- Pb2(CO3)F2 (Pbcn): DFT (r2SCAN) lattice vibrational entropy at 50 K 36.8 J/(mol K), lattice vibrational entropy at 100 K 92.8 J/(mol K), lattice vibrational entropy at 200 K 176.8 J/(mol K), lattice vibrational entropy at 298 K 235.2 J/(mol K), lattice vibrational entropy at 600 K 352.0 J/(mol K), lattice vibrational entropy at 1000 K 446.4 J/(mol K)